Crystal & Space group & System & Method & Remark & Result \\
\hline
ScTe2 & Immm, No. 71 & - & r²SCAN+rVV10 & metallic, and in good metals electrons carry most of the heat & Wiedemann–Franz estimate of the electron thermal conductivity in r2SCAN at room temperature 18 W m⁻¹ K⁻¹; B/G 1.94; longitudinal wave velocity 3.89 km/s; transverse sound velocity 2.15 km/s; average sound speed v_avg 2.40 km/s; Debye temperature TD 238 K; minimum phonon thermal conductivity 0.51 W m⁻¹ K⁻¹ \\
LuFe2O4 & Pm & - & DFT (r2SCAN) & - & mean-field estimate of the ordering temperature 840 K; ΘCW 29 K \\
CoV5O12 & P1, No. 1 & - & hybrid DFT (HSE06) & - & calculated lowest direct bandgap 1.01 eV \\
Ca2TiO4 & Pnma, No. 62 & - & DFT (r2SCAN) & - & bulk modulus 91 GPa \\
HfZrCO & R3m, No. 160 & - & r²SCAN, with independent particles & - & Im(ñ) of the film at 193 nm 1.38; 193 nm refractive index (RI) of the film 2.38; layer thickness d (OD = 3, λ = 193 nm) 75 nm \\
In2AlAsSe3 & Cm, No. 8 & - & r²SCAN+rVV10 & - & electron density-of-states effective mass 0.15 m_e; effective density of states for electrons at room temperature 1.5e+18 per cm³; splitting between the lowest and second-lowest conduction bands 0.69 eV; hole effective mass mh* 0.87 m_e; valence-band density-of-states effective mass 2.8 m_e; effective valence band density of states (300 K) 1.2e+20 per cm³ \\
ordered Ba0.5Sr0.5Rh2Sn & P-6m2, No. 187 & - & DFT (r2SCAN) & - & mean net atomic charge of Ba from Bader analysis 1.27 e; mean net atomic charge of Sr from Bader analysis 1.41 e; mean net atomic charge of Rh from Bader analysis -0.76 e; mean net atomic charge of Sn from Bader analysis 0.18 e \\
Th11Ru12C18 & I-43m, No. 217 & - & DFT (r2SCAN) & - & nearest-neighbour C–C distance 1.41 Å; minimum Ru–C interatomic distance 1.96 Å; minimum Th–C interatomic distance 2.63 Å; minimum Th–Ru interatomic distance 3.08 Å \\
FeI2 & C2/m, No. 12 & absolute temperature 300 K & r²SCAN+U+rVV10 & - & median speed of heat-carrying phonons along the highest-κ direction 1.4 km/s; median lifetime of the phonons responsible for heat conduction along the easiest heat-flow direction 4.9 ps \\
CaZnCoF6 & P-31c & - & r²SCAN+U & - & Vzz at the F nucleus -6.01 ×10²¹ V/m²; electric field gradient asymmetry η at the fluorine nucleus 0.14 \\
SrAu2(SO4)4 & C2/c & - & DFT (r2SCAN) & - & ΔE_hull 0.0 meV/atom; E_coh 4.23 eV per atom; density 3.90 g/cm³; formation enthalpy with spin-orbit coupling -1.372 eV per atom \\
V2MoFe & P4/mmm, No. 123 & Cu(Fe), 1/8 substitution & hybrid DFT (HSE06) & doubtful: the reference from which the result counts may be unsound & substitution energy E_sub -0.08 eV \\
Ca3Zn2Sn3 & Cmcm & - & DFT (r2SCAN) & - & partial DOS of Ca 3d states at EF per eV and Ca atom 0.17; partial DOS of Zn 3d states at EF per eV and Zn atom 0.005; partial DOS of Sn 5s states at EF per eV and Sn atom 0.024; partial DOS of Sn 5p states at EF per eV and Sn atom 0.19 \\
Cu2ZnGeTeSe3 & P1, No. 1 & - & DFT (r2SCAN) & - & density 5.664 g/cm³; mean NN distance 2.430 Å; cell parameter a 5.706 Å; b-axis lattice constant 5.711 Å; lattice parameter c 6.933 Å; Te–neighbour distance averaged over the 4 closest atoms 2.576 Å \\
Na2MgH4Se2O10 & P-1, No. 2 & Ca(Na), 1/4 substitution & DFT (PBEsol) & - & calculated widest DOS gap near the Fermi level EF 1.845 eV; calculated E_LUMO − E_HOMO 0.381 eV \\
Y2FeCrO6 & P21/c & - & r²SCAN+U & - & bulk modulus 200 GPa \\
(100) SrAu3Sn2 surface & C2/m, No. 12 & 8.3-Å-thick slab & DFT (LDA) & - & WF 3.96 eV \\
MgSi & P21/m, No. 11 & - & DFT (r2SCAN) & - & imaginary dielectric function ε2 (interband only) at 3 eV 28; imaginary dielectric function ε2 (interband only) at 5 eV 7.1 \\
2H-SnS2 & P-3m1 & S migration by the vacancy mechanism, charge: -2, path: the easiest that leads in all three directions & r²SCAN+rVV10 on a learned potential's paths & - & migration barrier Em for 3D percolation 2.11 eV \\
Ta2Mo9 & C2/m, No. 12 & +1.5% shear deformation between [001] and [010] & EAM (force field) & - & elastic strain energy 1.218 meV/atom; shear stress 1.630 GPa \\
C10H26Cl2N6NiO8 & P-1, No. 2 & - & r²SCAN+rVV10 & - & Vzz at the Ni nucleus 0.61 ×10²¹ V/m²; electric field gradient asymmetry η at the nickel nucleus 0.92; magnitude of e²qQ/h at the Ni site 2.38 MHz; highest ν_NQR(Ni) 1.35 MHz; Vzz at the Cl nucleus 2.08 ×10²¹ V/m²; electric field gradient asymmetry η at the chlorine nucleus 0.92 \\
(010) CuMnVO4 surface & Cmcm, No. 63 & top layer a half-occupied layer of O, then Cu, V, 2 O, 2 Mn, 2 O, V, Cu and 4 O, from the bulk band edges & r²SCAN+U & - & surface ionization potential 5.66 eV \\
zinc-blende CdSe & F-43m, No. 216 & Sm(Cd), at the chemical potential limit most favorable to the defect & r²SCAN+rVV10 with HSE06 band edges & further charges may be stable & defect formation energy at mid-gap 0.53 eV \\
ordered In0.5Al0.5N & Pna21, No. 33 & Mg(In) & r²SCAN with HSE06 band edges & further charges may be stable & transition level ε(0/-1) measured from the VBM 0.64 eV; transition level ε(0/-1) measured down from the CBM 2.14 eV \\